Q: What does r²SCAN-L give for KGeP [P3m1]?
A: The ΔH_f is -0.36 eV atom⁻¹.

Q: What does DFT (LDA) give for chalcopyrite cadmium germanium arsenide [I-42d, tetragonal]?
A: The ΔH_f is -0.05 eV atom⁻¹.
Measurements on it find a formation enthalpy of -64.8 kJ/mol.

Q: What does DFT (r2SCAN) give for ordered LaZn2Ga0.5Al1.5 [P-4m2, tetragonal]?
A: The ΔH_f is -0.49 eV atom⁻¹.

Task: estimate the DFT (r2SCAN) result for trirutile-type magnesium tantalate.
Answer: ΔH_f -3.13 eV atom⁻¹

Q: What does r²SCAN+rVV10 give for Ca16Mg7ReBi16 [P1]?
A: The ΔH_f is -0.79 eV atom⁻¹.

Q: What does DFT (r2SCAN) give for Mg2Ni3Ir [P63/mmc]?
A: The ΔH_f is -0.26 eV atom⁻¹.

Task: estimate the rev-vdW-DF2 result for TaSeTe [P3m1, trigonal] (remark: doubtful: it includes the strain energy of another functional's geometry).
Answer: ΔH_f -0.52 eV atom⁻¹

Q: What does r²SCAN+U give for Mn5Fe4O12 [P-1, triclinic]?
A: The ΔH_f is -1.90 eV atom⁻¹.

Task: estimate the BEEF-vdW result for V5Co6Si [Cmmm, orthorhombic] (remark: doubtful: it includes the strain energy of another functional's geometry).
Answer: ΔH_f -0.19 eV atom⁻¹

Q: What does DFT-PBEsol give for FeV2S4 [C2/m, monoclinic]?
A: The ΔH_f is -0.97 eV atom⁻¹.

Q: What does DFT (r2SCAN) give for LaNi9Ge4 [I4/mcm]?
A: The ΔH_f is -0.39 eV atom⁻¹.

Task: estimate the PET-MAD-S 1.6 (machine-learned potential) result for Zr2Ge [P4/nmm].
Answer: ΔH_f -0.73 eV atom⁻¹